ZnRh2O4 (Fd-3m), element: O / r2SCAN, harmonic / r2SCAN rms vibrational amplitude of O per Cartesian direction at 298 K 0.068 Å